{"formula": "monoclinic Cd₂HgTe₃", "sg": "Cc", "case": "point defect Al_Hg, on 1 of 6 sublattice sites", "xc": "r2SCAN+rVV10+SOC", "remark": "doubtful: it includes the strain energy of another functional's geometry", "substitutional energy [eV]": 0.07}
{"formula": "tetragonal Pt₂Si", "sg": "I4/mmm", "case": "point defect Ca_Pt, on 1 of 16 sublattice sites", "xc": "PBEsol", "substitutional energy [eV]": 1.89}
{"formula": "tetragonal Al₂BAs₃", "sg": "I4̄m2", "case": "point defect Ga_B, on 1 of 5 sublattice sites", "xc": "LDA", "remark": "doubtful: it includes the strain energy of another functional's geometry", "substitutional energy [eV]": -2.04}
{"formula": "orthorhombic LaNi₂Al₅", "sg": "Immm", "case": "point defect Cu_Ni, on 1 of 8 sublattice sites", "xc": "PBEsol", "substitutional energy [eV]": 0.82}
{"formula": "tetragonal La₄SnSe₃", "sg": "I4/mmm", "case": "point defect In_Sn, on 1 of 4 sublattice sites", "xc": "MACE-MPA-0 (machine-learned potential)", "substitutional energy [eV]": 0.97}
{"formula": "hexagonal Zr₅Si₃N", "sg": "P6₃/mcm", "case": "point defect Ge_Si, on 1 of 12 sublattice sites", "xc": "PBEsol", "substitutional energy [eV]": 0.01}
{"formula": "cubic BeTi", "sg": "Pm3̄m", "case": "point defect Cu_Ti, on 1 of 32 sublattice sites", "xc": "r²SCAN", "substitutional energy [eV]": 0.98}
{"formula": "trigonal Pd₂Si", "sg": "P31m", "case": "point defect Mn_Pd (11-fold site), on 1 of 18 sublattice sites", "xc": "r²SCAN", "substitutional energy [eV]": 0.54}